orthorhombic CuLi2PS4 (Aem2) | GGA-PBEsol | cell volume V: 583.7 Å³ | number of atoms in the cell: 32
orthorhombic Al4ThSmPr (Imm2) | r²SCAN | volume of the conventional unit cell: 364.7 Å³ | number of formula units Z: 2 | volume per atom: 26.05 Å³
LiZnP (F-43m) | r²SCAN | cell volume V (Z = 4): 181.8 Å³ | volume per atom: 15.15 Å³
orthorhombic Rh3Ni3MnTa (Amm2) | r²SCAN | unit cell volume: 208.7 Å³ | number of formula units Z: 2
orthorhombic MgFr2Se2 (Ibam) | GGA-PBEsol | unit cell volume (20 atoms): 751.2 Å³
paraguanajuatite (bismuth triselenide) | MACE-MPA-0+D3(BJ) (machine-learned potential) | unit cell volume (hexagonal axes): 424.3 Å³ | number of formula units Z: 3 | volume per atom: 28.29 Å³
tetragonal Al3Rh4W (P4/mmm) | r2SCAN+SOC | unit-cell volume (8 atoms): 108.2 Å³
tetragonal ScSb3S6 (P4/mmm) | r2SCAN+rVV10 | volume of the conventional unit cell: 218.3 Å³ | number of atoms in the cell: 10
2H-gallium(III) phosphide | AM05 | unit cell volume (Z = 2): 80.46 Å³
trigonal KGeP (P3m1) | SCAN | volume of the unit cell: 75.27 Å³ | number of formula units Z: 1 | volume per atom: 25.09 Å³
rhombohedral Ta2LiNaO6 (R3) | MACE-MPA-0 (machine-learned potential) | unit-cell volume (hexagonal axes): 351.5 Å³ | number of formula units Z: 3
tetragonal CdMgSi2P4 (I-4) | r²SCAN | cell volume: 335.7 Å³ | number of atoms in the cell: 16
hexagonal Hg2Sr2PAs (P-6m2) | rMS-RPBEl | cell volume V: 164.7 Å³ | number of formula units Z: 1
triclinic ZnMg4CdO6 (P1) | GGA-PBEsol | conventional cell volume (Z = 1): 150.1 Å³
HfNi2Si3 (P-4m2) | r2SCAN+rVV10 | volume of the conventional unit cell: 87.62 Å³ | number of formula units Z: 1
monoclinic CdPb5Te6 (C2/m) | GGA-PBEsol | unit cell volume: 775.9 Å³ | number of atoms in the cell: 24
orthorhombic MnBa2S4 (Fmmm) | GGA-PBEsol (remark: not the ground state) | cell volume V (28 atoms): 650.4 Å³
tetragonal calcium metaborate (CaB2O4) (I4/m) | MACE-MPA-0 (machine-learned potential) | volume of the conventional unit cell: 147.1 Å³ | number of formula units Z: 2
rhombohedral NiFeAs4 (R-3m) | PET-OMat-S (machine-learned potential) | cell volume V (hexagonal axes, Z = 3): 291.0 Å³ | volume per atom: 16.16 Å³
UHf2Se6 (C2/m) | r2SCAN+rVV10 | cell volume: 493.7 Å³ | number of formula units Z: 2
orthorhombic Ga3AlAs2N2 (Fmm2) | GGA-PBE | cell volume (32 atoms): 549.5 Å³
tetragonal AlZn2Nb (P4/mmm) | OFR2 | unit cell volume: 59.27 Å³ | number of atoms in the cell: 4 | volume per atom: 14.82 Å³
monoclinic Sn3Si2GeN8 (Cm) | SevenNet-l3i5+D3(BJ) (machine-learned potential) | volume of the unit cell: 313.0 Å³ | number of formula units Z: 2 | volume per atom: 11.18 Å³
orthorhombic magnesium dichloride (MgCl2) (Pnnm) | r2SCAN+rVV10 | conventional cell volume: 127.7 Å³ | number of atoms in the cell: 6
orthorhombic perovskite barium plumbate | GGA-PBEsol | cell volume V (20 atoms): 313.3 Å³
cubic InNbHf2 (Fm-3m) | r²SCAN | unit cell volume (Z = 4): 328.5 Å³
tetragonal GaCuMg2Se4 (I-4) | MS-B86bl | unit-cell volume: 393.4 Å³ | number of atoms in the cell: 16
trigonal In2TeSe (P-3m1) | HSE06+D3 | unit cell volume (8 atoms): 265.6 Å³
orthorhombic CuNi3 (Imm2) | PET-OMat-S (machine-learned potential) | cell volume (8 atoms): 87.99 Å³
rhombohedral GaAlIn2O6 (R3) | rSCAN | cell volume V (hexagonal axes): 317.4 Å³ | number of formula units Z: 3 | volume per atom: 10.58 Å³
tetragonal PdV8 (I4/mmm) | r²SCAN | conventional cell volume: 240.9 Å³ | number of atoms in the cell: 18
monoclinic BiSbSTe2 (Pm) | GGA-PBEsol | unit-cell volume (Z = 2): 305.4 Å³